Simulation summary

Within PBEsol, KGdRu2O6 in P4/mmm (remark: doubtful; another spin order may be lower) is found to have a total magnetic moment of 7.60 μB/formula unit. MnAgAl4 in I4/mmm was studied in optB88-vdW (remark: another spin order may be lower), where its total magnetic moment equals 1.10 μB/formula unit. MnGeN2 in P63/mmc was studied in LDA (remark: another spin order may be lower), where its total magnetic moment equals 2.33 μB/formula unit. Within r²SCAN, Ba2LaIrO6 in C2/m is found to have a total magnetic moment of 2.0 μB/formula unit. Within r²SCAN, RbPaN2 in R-3m is found to have a total magnetic moment of 0.00 μB/formula unit. Within BEEF-vdW, Mn2Co3Si in Cmmm is found to have a total magnetic moment of 9.01 μB/formula unit. Within r²SCAN, Hf(CN2)2 in C2/c is found to have a total magnetic moment of 0.00 μB/formula unit. Ti2NbSn in P42/mmc was studied in r²SCAN, where its total magnetic moment equals 1.76 μB/formula unit.